Calculations on CaCu2SnS4 [I-42m] with r2SCAN meta-GGA yield an electron effective mass of 0.27 m_e.
Calculations on rhombohedral bismuth(III) iodide [R-3, rhombohedral] (300 K) with r²SCAN+rVV10 yield a median free path (heat carriers) of 11 nm, a median speed (heat carriers) of 0.98 km/s and a median lifetime (heat carriers) of 10 ps.
With HSE06 hybrid DFT, we obtain for the complex formed by a Zr atom occupying a Hf lattice site and a C atom occupying an O lattice site (ZrHf–CO) in monoclinic hafnium(IV) oxide (remark: C_O–Zr_Hf(+6) has rearranged away from the named sites; C_O–Zr_Hf(+6) may not be converged) a net spin moment (charge +6) of 0 μB.
Calculations on holes in K2CuVS4 [Fddd, orthorhombic] with r²SCAN+SOC (remark: The undoped crystal's own electrons and holes change the coefficient by 10 μV/K or more up to 10¹⁸ per cm³ at 900 K, and the second set's often at heavier doping and lower temperature too. Those values hang on the gap, and on giving electrons and holes the same relaxation time. r2SCAN usually makes a gap too narrow. HSE06 gives these bands a gap of 2.29 eV) yield a Seebeck coefficient at 300 K (doping 1e+18 per cm³) of 670 μV/K, a Seebeck coefficient at 300 K (doping 1e+19 per cm³) of 472 μV/K, a Seebeck coefficient at 300 K (doping 1e+20 per cm³) of 277 μV/K and a Seebeck coefficient at 300 K (doping 1e+21 per cm³) of 105 μV/K.
With r2SCAN meta-GGA, we obtain for Ti6CTe [R-3m, rhombohedral] a unscreened plasma energy of free electrons of 2.59 eV, a least unscreened plasma energy over polarisations of 2.38 eV, a lowest plasmon of 17.93 eV, a sunlight absorbed by an opaque piece of 44 %, a daylight through a 10 nm film of 17 % and a width of hyperbolic range of 0.00 eV.
Calculations on holes in hexagonal lanthanum trihydroxide [P6_3/m, hexagonal] with r²SCAN+SOC yield a Seebeck coefficient at 300 K (doping 1e+18 per cm³) of 534 μV/K, a Seebeck coefficient at 300 K (doping 1e+19 per cm³) of 337 μV/K, a Seebeck coefficient at 300 K (doping 1e+20 per cm³) of 156 μV/K and a Seebeck coefficient at 300 K (doping 1e+21 per cm³) of 54 μV/K.
With HSE06 hybrid DFT, we obtain for a H interstitial (H_i) in ordered PbZr0.2Ti0.8O3 [Cmm2, orthorhombic] a transition level above valence band (+1/-1) of 2.96 eV and a transition level below conduction band (+1/-1) of 0.24 eV.
Calculations on Ca2W3O8 [Cm, monoclinic] with r²SCAN+U yield a bulk over shear modulus of 2.41, a longitudinal sound speed of 5.46 km/s, a transverse sound speed of 2.82 km/s, a mean sound speed of 3.16 km/s, a Debye temperature of 404 K and a minimum lattice thermal conductivity of 1.1 W/(m K).